DFT results

tetragonal C₉H₃DyO₆ (P4₃22, No. 95); HSE06 (remark: 4f levels left out); calculated least direct gap 4.93 eV
cubic Ge₃P₄ (P4̄3m, No. 215), substitutional B on the Ge site, 1 out of 24; HSE06 (remark: doubtful: it includes the strain energy of another functional's geometry); substitution energy 1.09 eV
orthorhombic LaTaO₄ (Cmc2₁, No. 36), H interstitial, at the allowed chemical potentials that minimize its formation energy; r²SCAN with HSE06 band edges (remark: The perfect crystal gains by a distortion that a defect or a carrier set off in another calculation, so it is probably unstable at 0 K, and these numbers are for the undistorted form); formation energy with Fermi level at valence band top (charge +1) -2.08 eV; formation energy with Fermi level at valence band top (charge -1) 5.50 eV
tetragonal ordered Mg₀.₄Cd₀.₂Zn₀.₄Se (I4̄m2, No. 119); PET-OMat-S (machine-learned potential); bulk modulus 48 GPa
monolayer ZrS2 on TiN(110); r²SCAN+rVV10; unrelaxed work of separation 1.729 J/m²; spacing 2.411 Å; work function of the contact 3.094 eV; change of vacuum level on adding the sheet 2.108 eV
monoclinic AgBiSn₂Se₄ (P2/m, No. 10); r²SCAN+rVV10; permittivity at 633 nm (ε1) -0.43; permittivity at 633 nm (ε2) 30
rhombohedral K₂AuGa (R3m, No. 160); G0W0 from r²SCAN; lifetime of electrons at 2 eV by G0W0 2.3 fs; inelastic mean free path of electrons at 2 eV by G0W0 1.4 nm; inelastic mean free path of electrons at 5 eV by G0W0 0.3 nm; lifetime of holes at 2 eV by G0W0 2.4 fs; inelastic mean free path of holes at 2 eV by G0W0 2.2 nm
tetragonal lead titanate (100) on cubic barium zirconate (110); r²SCAN+rVV10; work of separation 2.10 J/m²; shortest distance across 1.84 Å; interface dipole -0.279 eV
tetragonal Be(H₂PO₂)₂ (P4₁2₁2, No. 92), CB electrons; r²SCAN with spin–orbit coupling; Seebeck coefficient at 300 K (doping 1e+18 per cm³) -684 μV/K; Seebeck coefficient at 300 K (doping 1e+19 per cm³) -486 μV/K; Seebeck coefficient at 300 K (doping 1e+20 per cm³) -295 μV/K; Seebeck coefficient at 300 K (doping 1e+21 per cm³) -122 μV/K
SrLaGa2 (P21/m); r2SCAN; volume 29.6 Å³/atom
orthorhombic Ba₃Au₄Sb₄ (Immm, No. 71); r²SCAN+rVV10; reflectance (450 nm) 39 %; reflectance (550 nm) 41 %; reflectance (633 nm) 42 %; reflectance (650 nm) 43 %
baddeleyite (ZrO₂), defect pair of a vacancy on the O sublattice and substitutional Hf on the Zr site; HSE06; binding energy (positive if they attract) (Fermi level at the host's own trapped hole's level) 0.01 eV; binding energy (positive if they attract) (Fermi level at mid-gap) 0.01 eV; binding energy (positive if they attract) (Fermi level at the conduction band's bottom) -0.04 eV; binding energy (positive if they attract) (between neutral defects) -0.03 eV
hexagonal magnesium diboride (0001)/fluorite thorium dioxide (111); r²SCAN+rVV10 with HSE06 band edges (remark: this method failed a lab check: a barrier's change between two metals on one substrate); electron barrier 2.12 eV; hole barrier 3.91 eV
Fr2PBr5 (I4mm); r²SCAN+rVV10; energy of formation -1.18 eV/atom
orthorhombic Sc₂CuSe (Cmcm, No. 63); r2SCAN; nearest neighbours (Cu–Cu) 2.56 Å; nearest neighbours (Sc–Se) 2.71 Å
tetragonal Sn₂C (I4̄m2, No. 119); r2SCAN; density of states within about 0.2 eV of the Fermi level 0.325 states/eV per atom
orthorhombic MoPt₂ (Cmcm, No. 63); r2SCAN; colour CIELAB (L*) 82; colour CIELAB (a*) 0.00; colour CIELAB (b*) -1; colour CIELAB (C*) 1
tetragonal Co₃AuN (P4̄m2, No. 115); PBEsol (remark: not the ground state); density 12.05 g/cm³; mean distance to the nearest neighbour 2.034 Å; lattice constant a 3.758 Å; lattice constant c 3.784 Å; mean distance from the Co site to its 2 nearest neighbours 1.884 Å
Hf₃AlC₂ MAX phase; r2SCAN; elastic constant (C11) 364 GPa; elastic constant (C12) 77.2 GPa; elastic constant (C13) 75.7 GPa; elastic constant (C33) 302 GPa; elastic constant (C44) 124 GPa
PtCu3Al6 (P3m1), +1.2% biaxial strain in the (0001) plane; EAM (force field); volume 16.2 Å³/atom
monoclinic GeTa₂O₆ (Cc, No. 9), substitutional W on the Ta site, crystallographic site 4a located at 0.33, 0.25, 0.03; DD-RSH-CAM; transition level above valence band (+1/0) 2.11 eV; transition level below conduction band (+1/0) 1.74 eV; transition level above valence band (0/-1) 2.72 eV; transition level below conduction band (0/-1) 1.13 eV
orthorhombic CrRh₄Al₃ (Pmmm, No. 47); r2SCAN; field gradient Vzz (Cr) 1.02 ×10²¹ V/m²; field gradient's asymmetry (Cr) 0.50; quadrupole coupling size (Cr) 3.69 MHz; highest NQR line (Cr) 1.92 MHz
(011)-oriented monoclinic K₂MnP₂S₆ surface (P2₁/c, No. 14), outermost layer KS₂, subsurface K; r²SCAN+rVV10; outer atoms move out from slab middle (S) 0.06 Å; outer atoms move out from slab middle (K) -0.25 Å
HfZr2Co (Pnma); r2SCAN; states at Fermi level with spin-orbit coupling 1.20 per eV per atom; cohesive energy with spin-orbit coupling 5.57 eV/atom